First-principles data

compound & space group & theory & volume of the unit cell [Å³] & number of atoms in the cell & volume per atom [Å³] \\
\hline
Sr2Pb2Ti3O10 & Imm2, orthorhombic & DFT (r2SCAN) & 444.7 & 34 & 13.08 \\